Simulation summary

Within r2SCAN, Ti5Zn2 (No. 12) is found to have a net spin moment of 0.07 μB/atom.
Ti8FeNi3 (No. 123) was studied in r2SCAN, where its net spin moment equals 0.00 μB/atom.